Simulation summary

r2SCAN+rVV10 gives Zr$_4$NiPd$_3$Bi$_4$ in Fmm2 a unit-cell volume of 1138 Å³, a number of formula units Z of 4 and a volume per atom of 23.70 Å³.
r2SCAN gives Zr$_2$Ni$_2$In in Cmmm a unit-cell volume of 176.3 Å³, a number of formula units Z of 2 and a volume per atom of 17.63 Å³.